Calculated properties

formula, space group, method, volume of the unit cell [Å³], number of atoms in the cell
Mo3PtGeSi3, "P4mm, #99", DFT (r2SCAN), 113.5, 8